DFT-r2SCAN predicts that C15 LuRh2 (Fd-3m) has an energy above the hull (EAH) of 0.0 meV per atom, an atomisation energy per atom of 5.86 eV atom⁻¹, a total DOS at the Fermi energy of 0.51 per eV per atom, a band-structure Sommerfeld coefficient γ_band of 3.60 mJ/(mol K²) and a density ρ of 12.41 g/cm^3.
DFT-r2SCAN gives YRhPtAu (Pmmm) an energy above the hull (EAH) of 11 meV per atom, an atomisation energy per atom of 5.48 eV atom⁻¹, a total DOS at the Fermi energy of 0.59 per eV per atom, a band-structure Sommerfeld coefficient γ_band of 5.56 mJ/(mol K²), a density ρ of 13.9 g/cm^3 and a formation energy per atom including spin-orbit coupling of -0.802 eV atom⁻¹.
DFT-r2SCAN gives Mg₆Zn₂Al (Immm, #71) an energy above the hull (EAH) of 33 meV per atom, an atomisation energy per atom of 1.90 eV atom⁻¹, a total DOS at the Fermi energy of 0.34 per eV per atom, a band-structure Sommerfeld coefficient γ_band of 7.11 mJ/(mol K²) and a density ρ of 2.79 g/cm^3.
r2SCAN+rVV10 gives Sc₆Sn₂BiTe₃ (C2/m, #12) an energy above the hull (EAH) of 27 meV per atom, an atomisation energy per atom of 4.59 eV atom⁻¹, a total DOS at the Fermi energy of 0.25 per eV per atom, a band-structure Sommerfeld coefficient γ_band of 7.2 mJ/(mol K²), a density ρ of 5.93 g/cm^3 and a formation energy per atom including spin-orbit coupling of -1.060 eV atom⁻¹.
DFT-r2SCAN gives Ba₅Zn₂In (I4/mcm, #140) an energy above the hull (EAH) of 23 meV per atom, an atomisation energy per atom of 2.19 eV atom⁻¹, a total DOS at the Fermi energy of 0.58 per eV per atom, a band-structure Sommerfeld coefficient γ_band of 10.96 mJ/(mol K²) and a density ρ of 4.53 g/cm^3.
DFT-r2SCAN gives Na₂Cr₂As₂H (I4/mmm, #139) an energy above the hull (EAH) of 0.0 meV per atom, an atomisation energy per atom of 2.96 eV atom⁻¹, a total DOS at the Fermi energy of 0.11 per eV per atom, a band-structure Sommerfeld coefficient γ_band of 1.75 mJ/(mol K²) and a density ρ of 4.30 g/cm^3.
DFT-r2SCAN gives YScSn (I4/mmm, #139) an energy above the hull (EAH) of 0.0 meV per atom, an atomisation energy per atom of 4.56 eV atom⁻¹, a total DOS at the Fermi energy of 0.62 per eV per atom, a band-structure Sommerfeld coefficient γ_band of 4.41 mJ/(mol K²), a density ρ of 5.25 g/cm^3 and a formation energy per atom including spin-orbit coupling of -0.763 eV atom⁻¹.
DFT-r2SCAN predicts that Ca₂MnPt₃Si₄ (P4̄m2, #115) has an energy above the hull (EAH) of 0.0 meV per atom, an atomisation energy per atom of 5.21 eV atom⁻¹, a total DOS at the Fermi energy of 0.44 per eV per atom, a band-structure Sommerfeld coefficient γ_band of 10.4 mJ/(mol K²), a density ρ of 7.98 g/cm^3 and a formation energy per atom including spin-orbit coupling of -0.896 eV atom⁻¹.
DFT-r2SCAN predicts that LuCu₅ (F4̄3m, #216) has an energy above the hull (EAH) of 0.0 meV per atom, an atomisation energy per atom of 4.15 eV atom⁻¹, a total DOS at the Fermi energy of 0.54 per eV per atom, a band-structure Sommerfeld coefficient γ_band of 7.68 mJ/(mol K²) and a density ρ of 9.94 g/cm^3.
DFT-r2SCAN gives La3Pt2Zn4 (C2/m) an energy above the hull (EAH) of 18 meV per atom, an atomisation energy per atom of 3.99 eV atom⁻¹, a total DOS at the Fermi energy of 0.64 per eV per atom, a band-structure Sommerfeld coefficient γ_band of 13.68 mJ/(mol K²), a density ρ of 8.79 g/cm^3 and a formation energy per atom including spin-orbit coupling of -0.755 eV atom⁻¹.
DFT-r2SCAN gives ScMnGa5 (P4/mmm) an energy above the hull (EAH) of 14 meV per atom, an atomisation energy per atom of 3.42 eV atom⁻¹, a total DOS at the Fermi energy of 0.35 per eV per atom, a band-structure Sommerfeld coefficient γ_band of 5.81 mJ/(mol K²) and a density ρ of 6.34 g/cm^3.
DFT-r2SCAN gives Fe8Co2Ge (C2/m) an energy above the hull (EAH) of 53 meV per atom, an atomisation energy per atom of 4.67 eV atom⁻¹, a total DOS at the Fermi energy of 0.49 per eV per atom, a band-structure Sommerfeld coefficient γ_band of 12.6 mJ/(mol K²) and a density ρ of 8.17 g/cm^3.